Computed values

triclinic ZnBaP2O7 [P-1, #2], hole carriers | r2SCAN+SOC (remark: The holes are so heavy that they may hop rather than move in bands, which the calculation assumes) | Seebeck coefficient at 900 K (doping 1e+18 per cm³) 830 μV/K | Seebeck coefficient at 900 K (doping 1e+19 per cm³) 632 μV/K | Seebeck coefficient at 900 K (doping 1e+20 per cm³) 434 μV/K | Seebeck coefficient at 900 K (doping 1e+21 per cm³) 240 μV/K
monoclinic TbO2H2Cl [P2_1/m, #11] | DFT (r2SCAN) (remark: 4f levels left out) | energy above hull 0.0 meV/atom | density 5.30 g/cm³
hexagonal Al3Ni2U [P6/mmm, #191] | DFT (r2SCAN) | sizes of spin moments (with spin-orbit coupling, U) 1.97 μB
trigonal Mg2LiCs3Cl8 [P-3m1, #164] | r2SCAN+rVV10 | energy above hull 54 meV/atom | cohesive energy 3.56 eV/atom | density 2.91 g/cm³